DFT results

Se on Cd's site in Cd3SeS2 in Fdd2 (site 16b at 0.01 0.08 0.5, in the growth that favours it most) was studied in r2SCAN+rVV10 with HSE06 band edges, where its ΔE_f(q = +2) with the Fermi energy at the VBM equals 0.68 eV, its ΔE_f(q = +1) with the Fermi energy at the VBM equals 1.01 eV, its ΔE_f(q = 0) with the Fermi energy at the VBM equals 1.65 eV, its ΔE_f(q = -1) with the Fermi energy at the VBM equals 3.40 eV and its ΔE_f(q = -2) with the Fermi energy at the VBM equals 5.28 eV.
Within r2SCAN with HSE06 band edges, zinc incorporated on the indium sublattice (Zn_In) in corundum-type In₂O₃ in No. 167 (in the growth that favours it most) is found to have a ΔE_f(q = +1) with the Fermi energy at the VBM of 2.37 eV, a ΔE_f(q = 0) with the Fermi energy at the VBM of 2.10 eV and a ΔE_f(q = -1) with the Fermi energy at the VBM of 3.27 eV.
Cerium incorporated on the zinc sublattice (Ce_Zn) in ZnO (in the growth that favours it most) was studied in r2SCAN with HSE06 band edges (remark: further charges may be stable), where its ΔE_f(q = +2) with the Fermi energy at the VBM equals -2.62 eV and its ΔE_f(q = +1) with the Fermi energy at the VBM equals -0.97 eV.
Lithium incorporated on the magnesium sublattice (Li_Mg) in Mg₂NbN₃ in No. 15 (in the growth that favours it most) was studied in r2SCAN with HSE06 band edges, where its ΔE_f(q = 0) with the Fermi energy at the VBM equals 2.08 eV and its ΔE_f(q = -1) with the Fermi energy at the VBM equals 2.10 eV.
Within r2SCAN with HSE06 band edges, F on O's site in Hf3ZrO8 in P-1 (site 2i at 0.43 0.35 0.83, in the growth that favours it most) (remark: further charges may be stable) is found to have a ΔE_f(q = +1) with the Fermi energy at the VBM of -4.21 eV.
Carbon incorporated on the nitrogen sublattice (C_N) in Mg₈B₅N₁₀I in No. 74 (site 16j at 0.14 0.12 0.1, in the growth that favours it most) was studied in r2SCAN with HSE06 band edges, where its ΔE_f(q = 0) with the Fermi energy at the VBM equals 2.08 eV and its ΔE_f(q = -1) with the Fermi energy at the VBM equals 4.17 eV.
Within r2SCAN with HSE06 band edges, zirconium on the barium site (Zr_Ba) in BaZrO₃ in No. 140 (in the growth that favours it most) (remark: further charges may be stable) is found to have a ΔE_f(q = +2) with the Fermi energy at the VBM of -5.50 eV.
Antimony on the aluminum site (Sb_Al) in In₃AlSb₄ in No. 215 (in the growth that favours it most) was studied in r2SCAN+rVV10 with HSE06 band edges, where its ΔE_f(q = +2) with the Fermi energy at the VBM equals 0.56 eV, its ΔE_f(q = +1) with the Fermi energy at the VBM equals 0.85 eV, its ΔE_f(q = 0) with the Fermi energy at the VBM equals 1.51 eV and its ΔE_f(q = -1) with the Fermi energy at the VBM equals 2.79 eV.
Phosphorus incorporated on the silicon sublattice (P_Si) in SiO₂ in No. 122 (in the growth that favours it most) was studied in r2SCAN with HSE06 band edges (remark: further charges may be stable), where its ΔE_f(q = +1) with the Fermi energy at the VBM equals -3.59 eV, its ΔE_f(q = 0) with the Fermi energy at the VBM equals 2.77 eV and its ΔE_f(q = -1) with the Fermi energy at the VBM equals 8.99 eV.
Interstitial oxygen (Oᵢ) in Ag₃BiO₃ in No. 80 (in equilibrium with the phases into which the crystal would decompose) was studied in r2SCAN with HSE06 band edges (remark: further charges may be stable), where its ΔE_f(q = 0) with the Fermi energy at the VBM equals 1.57 eV, its ΔE_f(q = -1) with the Fermi energy at the VBM equals 2.49 eV and its ΔE_f(q = -2) with the Fermi energy at the VBM equals 3.72 eV.
Within r2SCAN with HSE06 band edges, interstitial oxygen (Oᵢ) in Ca₂Ge₇O₁₆ in No. 117 (in the growth that favours it most) is found to have a ΔE_f(q = +2) with the Fermi energy at the VBM of 0.26 eV, a ΔE_f(q = +1) with the Fermi energy at the VBM of 1.19 eV, a ΔE_f(q = 0) with the Fermi energy at the VBM of 2.87 eV, a ΔE_f(q = -1) with the Fermi energy at the VBM of 6.01 eV and a ΔE_f(q = -2) with the Fermi energy at the VBM of 8.66 eV.
Within r2SCAN with HSE06 band edges, a titanium monovacancy (V_Ti) in BaTiO₃ in No. 20 (site 8c at 0.02 0.33 0.85, in the growth that favours it most) (remark: further charges may be stable) is found to have a ΔE_f(q = +2) with the Fermi energy at the VBM of 2.61 eV, a ΔE_f(q = +1) with the Fermi energy at the VBM of 3.16 eV, a ΔE_f(q = 0) with the Fermi energy at the VBM of 3.98 eV, a ΔE_f(q = -1) with the Fermi energy at the VBM of 5.16 eV, a ΔE_f(q = -2) with the Fermi energy at the VBM of 6.14 eV and a ΔE_f(q = -4) with the Fermi energy at the VBM of 8.28 eV.
Within r2SCAN+rVV10 with HSE06 band edges, an interstitial lithium atom (Liᵢ) in alpha-MoO₃ (in equilibrium with the phases into which the crystal would decompose) (remark: further charges may be stable) is found to have a ΔE_f(q = +1) with the Fermi energy at the VBM of -1.70 eV.
An yttrium monovacancy (V_Y) in Y₆TeO₁₂ in No. 148 (in the growth that favours it most) was studied in r2SCAN with HSE06 band edges (remark: further charges may be stable), where its ΔE_f(q = +1) with the Fermi energy at the VBM equals 4.17 eV, its ΔE_f(q = 0) with the Fermi energy at the VBM equals 5.75 eV, its ΔE_f(q = -1) with the Fermi energy at the VBM equals 7.38 eV, its ΔE_f(q = -2) with the Fermi energy at the VBM equals 8.94 eV and its ΔE_f(q = -3) with the Fermi energy at the VBM equals 11.14 eV.
Interstitial Pd in anatase TiO2 in I41/amd (in the growth that favours it most) was studied in r2SCAN with HSE06 band edges (remark: further charges may be stable), where its ΔE_f(q = +4) with the Fermi energy at the VBM equals -5.76 eV, its ΔE_f(q = +3) with the Fermi energy at the VBM equals -3.96 eV, its ΔE_f(q = +2) with the Fermi energy at the VBM equals -2.99 eV and its ΔE_f(q = 0) with the Fermi energy at the VBM equals 3.11 eV.
Within r2SCAN with HSE06 band edges, zirconium incorporated on the scandium sublattice (Zr_Sc) in ScInS₂ in No. 166 (in the growth that favours it most) is found to have a ΔE_f(q = +1) with the Fermi energy at the VBM of -0.54 eV and a ΔE_f(q = 0) with the Fermi energy at the VBM of 0.29 eV.
Within r2SCAN with HSE06 band edges, beryllium incorporated on the boron sublattice (Be_B) in BaAl(BO₃)F₂ in No. 190 (in the growth that favours it most) (remark: further charges may be stable) is found to have a ΔE_f(q = 0) with the Fermi energy at the VBM of 3.07 eV and a ΔE_f(q = -1) with the Fermi energy at the VBM of 4.68 eV.
Within r2SCAN with HSE06 band edges, antimony incorporated on the germanium sublattice (Sb_Ge) in monoclinic Cu₂GeS₃ (in the growth that favours it most) is found to have a ΔE_f(q = -1) with the Fermi energy at the VBM of 2.17 eV.
Cobalt incorporated on the germanium sublattice (Co_Ge) in Ag₂CdGeTeSe₃ in No. 8 (in the growth that favours it most) was studied in r2SCAN+rVV10 with HSE06 band edges (remark: further charges may be stable), where its ΔE_f(q = +1) with the Fermi energy at the VBM equals 1.41 eV, its ΔE_f(q = -1) with the Fermi energy at the VBM equals 1.53 eV and its ΔE_f(q = -2) with the Fermi energy at the VBM equals 2.44 eV.
Within r2SCAN with HSE06 band edges, cobalt incorporated on the gallium sublattice (Co_Ga) in huntite-type NdGa₃(BO₃)₄ (in the growth that favours it most) is found to have a ΔE_f(q = +1) with the Fermi energy at the VBM of -0.57 eV, a ΔE_f(q = 0) with the Fermi energy at the VBM of 0.63 eV, a ΔE_f(q = -1) with the Fermi energy at the VBM of 3.69 eV and a ΔE_f(q = -2) with the Fermi energy at the VBM of 9.54 eV.
A barium monovacancy (V_Ba) in BaCuSeF in No. 129 (in the growth that favours it most) was studied in r2SCAN with HSE06 band edges (remark: further charges may be stable), where its ΔE_f(q = -2) with the Fermi energy at the VBM equals 2.27 eV.
Within r2SCAN with HSE06 band edges, silicon incorporated on the antimony sublattice (Si_Sb) in wurtzite-derived Mg₂SbN₃ (in equilibrium with the phases into which the crystal would decompose) is found to have a ΔE_f(q = +3) with the Fermi energy at the VBM of 1.68 eV, a ΔE_f(q = +2) with the Fermi energy at the VBM of 1.42 eV, a ΔE_f(q = 0) with the Fermi energy at the VBM of 1.70 eV and a ΔE_f(q = -1) with the Fermi energy at the VBM of 2.97 eV.
Magnesium incorporated on the scandium sublattice (Mg_Sc) in ScAlO₃ perovskite in No. 62 (in the growth that favours it most) was studied in r2SCAN with HSE06 band edges (remark: further charges may be stable), where its ΔE_f(q = +1) with the Fermi energy at the VBM equals 2.10 eV, its ΔE_f(q = 0) with the Fermi energy at the VBM equals 1.90 eV and its ΔE_f(q = -1) with the Fermi energy at the VBM equals 2.89 eV.
Interstitial rubidium (Rbᵢ) in RbHSO₄ in No. 7 (in the growth that favours it most) was studied in r2SCAN with HSE06 band edges (remark: further charges may be stable), where its ΔE_f(q = 0) with the Fermi energy at the VBM equals 3.47 eV.
Fluorine incorporated on the oxygen sublattice (F_O) in Cd₃ZnO₄ in No. 31 (site 2a at 0 0.83 0.14, in the growth that favours it most) was studied in r2SCAN with HSE06 band edges (remark: Its formation energy is below zero at every Fermi level, so either the crystal takes up this defect in bulk, or a competing phase that would limit it isn't listed), where its ΔE_f(q = +1) with the Fermi energy at the VBM equals -1.76 eV and its ΔE_f(q = 0) with the Fermi energy at the VBM equals -0.47 eV.
A sulfur monovacancy (V_S) in KTbS₂ in No. 166 (in the growth that favours it most) was studied in r2SCAN+rVV10 with HSE06 band edges (remark: further charges may be stable), where its ΔE_f(q = +2) with the Fermi energy at the VBM equals -3.43 eV, its ΔE_f(q = +1) with the Fermi energy at the VBM equals -1.62 eV and its ΔE_f(q = 0) with the Fermi energy at the VBM equals 1.18 eV.
Fluorine incorporated on the oxygen sublattice (F_O) in Ba₃P₆O₆N₈ in No. 147 (in equilibrium with the phases into which the crystal would decompose) was studied in r2SCAN with HSE06 band edges (remark: further charges may be stable), where its ΔE_f(q = 0) with the Fermi energy at the VBM equals 2.56 eV and its ΔE_f(q = -1) with the Fermi energy at the VBM equals 5.06 eV.
Indium incorporated on the cadmium sublattice (In_Cd) in Ca₉CdO₁₀ in No. 12 (in the growth that favours it most) was studied in r2SCAN with HSE06 band edges, where its ΔE_f(q = +1) with the Fermi energy at the VBM equals -2.56 eV and its ΔE_f(q = -1) with the Fermi energy at the VBM equals 5.79 eV.
Within r2SCAN with HSE06 band edges, gallium on the nitrogen site (Ga_N) in Ca₆GaN₅ in No. 193 (site 6g at 0.7 0 0.25, in the growth that favours it most) (remark: further charges may be stable) is found to have a ΔE_f(q = +3) with the Fermi energy at the VBM of -1.56 eV and a ΔE_f(q = +2) with the Fermi energy at the VBM of -0.80 eV.
Te vacancy in ZnAlSbTe in R3m (in the growth that favours it most) was studied in r2SCAN+rVV10 with HSE06 band edges (remark: further charges may be stable), where its ΔE_f(q = +2) with the Fermi energy at the VBM equals 1.51 eV, its ΔE_f(q = +1) with the Fermi energy at the VBM equals 2.15 eV, its ΔE_f(q = 0) with the Fermi energy at the VBM equals 2.42 eV, its ΔE_f(q = -1) with the Fermi energy at the VBM equals 3.84 eV and its ΔE_f(q = -2) with the Fermi energy at the VBM equals 4.88 eV.
Si on Ga's site in β-Ga2O3 in C2/m (site 4i at 0.09 0 0.29, in the growth that favours it most) was studied in r2SCAN with HSE06 band edges, where its ΔE_f(q = +1) with the Fermi energy at the VBM equals -3.25 eV and its ΔE_f(q = 0) with the Fermi energy at the VBM equals 0.90 eV.
Within r2SCAN+rVV10 with HSE06 band edges, bromine incorporated on the selenium sublattice (Br_Se) in HfSe₃ in No. 11 (site 2e at 0.74 0.25 0.45, in the growth that favours it most) (remark: further charges may be stable) is found to have a ΔE_f(q = +1) with the Fermi energy at the VBM of 0.42 eV and a ΔE_f(q = 0) with the Fermi energy at the VBM of 1.33 eV.